Simulation summary

[r2SCAN + SOC] orthorhombic strontium trisulfide (Aea2, no. 41), electrons in the conduction band: S (900 K, doping 1e+18 cm⁻³) = -728 uV/K, S (900 K, doping 1e+19 cm⁻³) = -538 uV/K, S (900 K, doping 1e+20 cm⁻³) = -342 uV/K, S (900 K, doping 1e+21 cm⁻³) = -158 uV/K
[r2SCAN + SOC] BaCl2·2H2O (P21/c), holes (remark: The holes are so heavy that they may hop rather than move in bands, which the calculation assumes): S (900 K, doping 1e+18 cm⁻³) = 830 uV/K, S (900 K, doping 1e+19 cm⁻³) = 632 uV/K, S (900 K, doping 1e+20 cm⁻³) = 434 uV/K, S (900 K, doping 1e+21 cm⁻³) = 239 uV/K
[r2SCAN + SOC] orthorhombic Cu2 S1 Se2 Si1 (Cmc2₁, no. 36), electrons in the conduction band (remark: The undoped crystal's own electrons and holes change the coefficient by 10 μV/K or more up to 10¹⁸ per cm³ at 900 K, and the second set's often at heavier doping and lower temperature too. Those values hang on the gap, and on giving electrons and holes the same relaxation time. r2SCAN usually makes a gap too narrow. HSE06 gives these bands a gap of 1.87 eV): S (900 K, doping 1e+18 cm⁻³) = -654 uV/K, S (900 K, doping 1e+19 cm⁻³) = -487 uV/K, S (900 K, doping 1e+20 cm⁻³) = -295 uV/K, S (900 K, doping 1e+21 cm⁻³) = -122 uV/K
[HSE06 + SOC] tetragonal silicon ditelluride (I-42d, no. 122), valence-band holes: S (900 K, doping 1e+18 cm⁻³) = 605 uV/K, S (900 K, doping 1e+19 cm⁻³) = 409 uV/K, S (900 K, doping 1e+20 cm⁻³) = 233 uV/K, S (900 K, doping 1e+21 cm⁻³) = 119 uV/K
[r2SCAN + SOC] orthorhombic Cs2 Li1 O4 P1 (Cmc2₁, no. 36), valence-band holes (remark: The holes are so heavy that they may hop rather than move in bands, which the calculation assumes): S (900 K, doping 1e+18 cm⁻³) = 860 uV/K, S (900 K, doping 1e+19 cm⁻³) = 661 uV/K, S (900 K, doping 1e+20 cm⁻³) = 463 uV/K, S (900 K, doping 1e+21 cm⁻³) = 266 uV/K
[HSE06 + SOC] hexagonal yttrium nitride (P6₃/mmc, no. 194), electrons in the conduction band: S (900 K, doping 1e+18 cm⁻³) = -584 uV/K, S (900 K, doping 1e+19 cm⁻³) = -386 uV/K, S (900 K, doping 1e+20 cm⁻³) = -198 uV/K, S (900 K, doping 1e+21 cm⁻³) = -63 uV/K
[r2SCAN + SOC] monoclinic ordered SnTe₀.₂S₀.₈ (C2/m, no. 12), valence-band holes (remark: The undoped crystal's own electrons and holes change the coefficient by 10 μV/K or more up to 10¹⁹ per cm³ at 300 K, up to 10¹⁹ at 600 K and up to 10²⁰ at 900 K, and the second set's often at heavier doping and lower temperature too. Those values hang on the gap, and on giving electrons and holes the same relaxation time. r2SCAN can close a real gap. HSE06 gives these bands no gap): S (900 K, doping 1e+19 cm⁻³) = 35 uV/K, S (900 K, doping 1e+20 cm⁻³) = 129 uV/K
[r2SCAN + SOC] orthorhombic barium nitridoborate (P2₁2₁2₁, no. 19), valence-band holes (remark: The holes are so heavy that they may hop rather than move in bands, which the calculation assumes): S (900 K, doping 1e+18 cm⁻³) = 821 uV/K, S (900 K, doping 1e+19 cm⁻³) = 622 uV/K, S (900 K, doping 1e+20 cm⁻³) = 424 uV/K, S (900 K, doping 1e+21 cm⁻³) = 223 uV/K
[HSE06 + SOC] full-Heusler YPd₂Sb, electrons in the conduction band: S (900 K, doping 1e+18 cm⁻³) = -15 uV/K, S (900 K, doping 1e+19 cm⁻³) = -15 uV/K, S (900 K, doping 1e+20 cm⁻³) = -16 uV/K, S (900 K, doping 1e+21 cm⁻³) = -20 uV/K
[r2SCAN + SOC] orthorhombic Ge4 Ni4 Zr3 (Immm, no. 71), valence-band holes (remark: The undoped crystal's own electrons and holes change the coefficient by 10 μV/K or more up to 10²⁰ per cm³ at 300 K, up to 10²¹ at 600 K and up to 10²¹ at 900 K, and the second set's often at heavier doping and lower temperature too. Those values hang on the overlap, and on giving electrons and holes the same relaxation time. HSE06 gives these bands no gap): S (900 K, doping 1e+18 cm⁻³) = 12 uV/K, S (900 K, doping 1e+19 cm⁻³) = 12 uV/K, S (900 K, doping 1e+20 cm⁻³) = 13 uV/K, S (900 K, doping 1e+21 cm⁻³) = 19 uV/K
[r2SCAN + SOC] trigonal As2 Ba1 Sr2 (P-3m1, no. 164), electrons in the conduction band: S (900 K, doping 1e+18 cm⁻³) = -708 uV/K, S (900 K, doping 1e+19 cm⁻³) = -510 uV/K, S (900 K, doping 1e+20 cm⁻³) = -315 uV/K, S (900 K, doping 1e+21 cm⁻³) = -135 uV/K
[r2SCAN + SOC] monoclinic silver orthovanadate, electrons in the conduction band (remark: The undoped crystal's own electrons and holes change the coefficient by 10 μV/K or more up to 10¹⁸ per cm³ at 900 K, and the second set's often at heavier doping and lower temperature too. Those values hang on the gap, and on giving electrons and holes the same relaxation time. r2SCAN usually makes a gap too narrow. HSE06 gives these bands a gap of 2.03 eV): S (900 K, doping 1e+18 cm⁻³) = -605 uV/K, S (900 K, doping 1e+19 cm⁻³) = -517 uV/K, S (900 K, doping 1e+20 cm⁻³) = -320 uV/K, S (900 K, doping 1e+21 cm⁻³) = -128 uV/K